Calculated properties

## Lu11Y12ZrO26(O2)11(010) surface [P1]
r2SCAN results
surface energy: 1.22 J m⁻²